DFT results

When P-31m CdAs2O6(10-10) on I-43d Bi4Ge3O12(100) is calculated with r²SCAN+rVV10, the work per unit area to separate the interface into two free surfaces is 0.99 J/m², the shortest distance across the interface is 1.83 Å and the interface dipole barrier is 0.37 eV.

When Ba2FeScO5 (P2_1/m, #11) is calculated with r²SCAN+U, the maximum local spin magnetic moment μ_spin within a sphere is 3.68 μB.